Calculated properties

Calculations on the point defect F$_{\mathrm{O}}$ (site 8 of 9) in Al$_2$O$_3$ [Pm, no. 6] (site fraction 1/18) with r2SCAN+D3(BJ) yield an energy of substitution of 3.12 eV.
With MACE-MPA-0 (machine-learned potential), we obtain for the point defect Zn$_{\mathrm{Fe}}$ (site 4 of 5) in Fe$_5$Co$_3$B$_4$ [Cm, no. 8] (site fraction 1/15) an energy of substitution of 0.99 eV.
With r2SCAN meta-GGA, we obtain for the point defect Li$_{\mathrm{Fe}}$ in NaFeH$_3$ [P6$_3$/mmc, no. 194] (site fraction 1/6) (remark: doubtful: the cells may differ in a second way, such as a distortion that only some of them made, so their differences needn't come from the stated change) an energy of substitution of -2.40 eV.
With DFT-LDA, we obtain for the point defect Sb$_{\mathrm{Te}}$ (site 1 of 3) in In$_4$SSe$_2$Te$_3$ [Cm, no. 8] (site fraction 1/9) (remark: doubtful: it includes the strain energy of another functional's geometry) an energy of substitution of 0.71 eV.
With r2SCAN+SOC, we obtain for Te substituting for Sb in famatinite Cu3SbS4 [I-42m] (1 in 4) (remark: doubtful: it includes the strain energy of another functional's geometry) an energy of substitution of 1.37 eV.
With rMS-RPBEl, we obtain for the point defect Ag$_{\mathrm{Pt}}$ (site 1 of 4) in La$_3$YPt$_8$ [Cm, no. 8] (site fraction 1/24) (remark: doubtful: it includes the strain energy of another functional's geometry) an energy of substitution of 1.53 eV.
With MS0, we obtain for Sb substituting for Se (site 4 of 5) in HfPt3Se5Te3 [P3m1] (1 in 15) (remark: doubtful: it includes the strain energy of another functional's geometry) an energy of substitution of 0.01 eV.
With r2SCAN meta-GGA, we obtain for the point defect As$_{\mathrm{O}}$ in wakefieldite (YVO$_4$) (site fraction 1/24) (remark: doubtful: it includes the strain energy of another functional's geometry) an energy of substitution of 7.38 eV.
With optB88-vdW, we obtain for the point defect Au$_{\mathrm{Ir}}$ in Ca$_2$Ir$_2$GaAl [C2/c, no. 15] (site fraction 1/8) (remark: doubtful: it includes the strain energy of another functional's geometry) an energy of substitution of -0.24 eV.
With PET-OMat-S (machine-learned potential), we obtain for the point defect Mo$_{\mathrm{Ni}}$ in PdNiGe [P4/nmm, no. 129] (site fraction 1/8) an energy of substitution of 2.08 eV.
With DFT (PBEsol), we obtain for the point defect N$_{\mathrm{O}}$ in Ba$_2$ScBiO$_6$ [R-3, no. 148] (site fraction 1/18) an energy of substitution of 5.05 eV.
Calculations on In substituting for Cu in stannite Cu2CdGeSe4 [I-42m] (1 in 8) with PET-OMat-S (machine-learned potential) yield an energy of substitution of 0.52 eV.
Calculations on the point defect P$_{\mathrm{O}}$ (3-fold site) in La$_2$PbSnO$_6$ [R3, no. 146] (site fraction 1/24) with vdW-DF-C09 (remark: doubtful: it includes the strain energy of another functional's geometry) yield an energy of substitution of 5.25 eV.
Calculations on Pb substituting for In in In2Bi2Te5 [P-3m1] (1 in 8) with r2SCAN+rVV10 (remark: doubtful: it includes the strain energy of another functional's geometry) yield an energy of substitution of -0.01 eV.
With DFT-LDA, we obtain for Cs substituting for Rb in Rb2PtH6 [Fm-3m] (1 in 16) (remark: doubtful: it includes the strain energy of another functional's geometry) an energy of substitution of 0.06 eV.
With r2SCAN meta-GGA, we obtain for the point defect S$_{\mathrm{P}}$ in Mo$_5$B$_2$P [Fmmm, no. 69] (site fraction 1/4) an energy of substitution of 1.43 eV.
Calculations on Ga substituting for Sn in TiSnSe4 [P-3m1] (1 in 8) with r2SCAN+D3(BJ) yield an energy of substitution of 0.37 eV.
Calculations on the point defect In$_{\mathrm{Ru}}$ in Ru$_2$IrCuAl$_2$ [P4/mmm, no. 123] (site fraction 1/8) with r2SCAN meta-GGA (remark: doubtful) yield an energy of substitution of 0.00 eV.
With r2SCAN meta-GGA, we obtain for the point defect S$_{\mathrm{O}}$ in rhombohedral V$_2$O$_3$ (site fraction 1/24) (remark: doubtful: the cells may be in different spin or electronic states, so their differences needn't come from the stated change) an energy of substitution of 4.28 eV.
With DFT-LDA, we obtain for the point defect Sb$_{\mathrm{Zn}}$ (site 4 of 5) in MgHg$_2$Zn$_5$S$_8$ [P3m1, no. 156] (site fraction 1/15) (remark: doubtful: it includes the strain energy of another functional's geometry) an energy of substitution of 3.00 eV.
Calculations on Sn substituting for Ga in Ba3Ga2Ge2 [Immm] (1 in 10) with r2SCAN+rVV10 (remark: doubtful: it includes the strain energy of another functional's geometry) yield an energy of substitution of -0.09 eV.
Calculations on the point defect Ga$_{\mathrm{Hg}}$ (site 2 of 2) in Hg$_2$SiS$_4$ [I-4, no. 82] (site fraction 1/10) with DFT (PBEsol) yield an energy of substitution of -0.06 eV.
Calculations on the point defect Hg$_{\mathrm{Au}}$ in K$_3$NaAu$_2$Sb$_2$ [Pm, no. 6] (site fraction 1/8) with HSE06 hybrid DFT (remark: doubtful) yield an energy of substitution of 0.97 eV.
Calculations on the point defect Ni$_{\mathrm{Rh}}$ in Zr$_2$NbRh [P4/mmm, no. 123] (site fraction 1/8) with r2SCAN+rVV10 yield an energy of substitution of 1.07 eV.